{"formula": "LiCa2AcSe4", "sg": "P2/m", "xc": "r2SCAN+rVV10", "valence-band separation E_v1 − E_v2 [eV]": 0.03}
{"formula": "TlP2IO8", "sg": "C2/m", "xc": "r2SCAN", "valence-band separation E_v1 − E_v2 [eV]": 0.57}
{"formula": "C10H12O4", "sg": "P-1, No. 2", "xc": "r2SCAN+rVV10", "valence-band separation E_v1 − E_v2 [eV]": 0.26}
{"formula": "BaP3", "sg": "C2/m, No. 12", "xc": "r2SCAN+rVV10", "valence-band separation E_v1 − E_v2 [eV]": 0.30}
{"formula": "TiBiSbO6", "sg": "P-31c, No. 163", "xc": "r2SCAN", "valence-band separation E_v1 − E_v2 [eV]": 1.13}
{"formula": "Mo2DyCsO8", "sg": "P2/c, No. 13", "xc": "r2SCAN", "valence-band separation E_v1 − E_v2 [eV]": 0.00}
{"formula": "C3H3InO6", "sg": "P63", "xc": "r2SCAN+rVV10", "valence-band separation E_v1 − E_v2 [eV]": 0.00}
{"formula": "Li5SbSe4", "sg": "Immm", "xc": "r2SCAN", "valence-band separation E_v1 − E_v2 [eV]": 1.34}
{"formula": "La3SbO4Cl4", "sg": "Pmm2, No. 25", "xc": "r2SCAN", "valence-band separation E_v1 − E_v2 [eV]": 0.73}
{"formula": "Sc3KCs2F12", "sg": "R-3m, No. 166", "xc": "r2SCAN", "valence-band separation E_v1 − E_v2 [eV]": 0.00}
{"formula": "Bi2SrLi4", "sg": "R-3m, No. 166", "xc": "r2SCAN", "valence-band separation E_v1 − E_v2 [eV]": 0.00}
{"formula": "NdGeBO5", "sg": "P2_1/c, No. 14", "xc": "r2SCAN", "valence-band separation E_v1 − E_v2 [eV]": 0.00}
{"formula": "CdK6Te4", "sg": "P6_3mc, No. 186", "xc": "r2SCAN+rVV10", "valence-band separation E_v1 − E_v2 [eV]": 0.15}
{"formula": "C12H19NO3", "sg": "P1", "xc": "r2SCAN+rVV10", "valence-band separation E_v1 − E_v2 [eV]": 0.06}
{"formula": "HfFr2Te3O12", "sg": "R-3m, No. 166", "xc": "r2SCAN", "valence-band separation E_v1 − E_v2 [eV]": 0.00}
{"formula": "AgBS2", "sg": "I-42d", "xc": "r2SCAN", "valence-band separation E_v1 − E_v2 [eV]": 0.05}
{"formula": "C14H11NO4S", "sg": "P-1", "xc": "r2SCAN+rVV10", "valence-band separation E_v1 − E_v2 [eV]": 0.07}
{"formula": "cesium tetraazidopalladate(II)", "sg": "P2_1/c, No. 14", "xc": "r2SCAN", "valence-band separation E_v1 − E_v2 [eV]": 0.00}
{"formula": "TaBi2AgO6", "sg": "P2_1/c, No. 14", "xc": "r2SCAN", "valence-band separation E_v1 − E_v2 [eV]": 0.00}
{"formula": "cysteine", "sg": "P2_1/c, No. 14", "xc": "r2SCAN+rVV10", "valence-band separation E_v1 − E_v2 [eV]": 0.00}
{"formula": "C12H20BPSi", "sg": "P2_1, No. 4", "xc": "r2SCAN+rVV10", "valence-band separation E_v1 − E_v2 [eV]": 0.05}
{"formula": "KDy2Cl7", "sg": "P21/c", "xc": "r2SCAN+rVV10", "valence-band separation E_v1 − E_v2 [eV]": 0.00}
{"formula": "NaAgF4", "sg": "I4/mcm", "xc": "r2SCAN", "valence-band separation E_v1 − E_v2 [eV]": 0.07}
{"formula": "BaSrIn2Cl6", "sg": "R3", "xc": "r2SCAN+rVV10", "valence-band separation E_v1 − E_v2 [eV]": 0.09}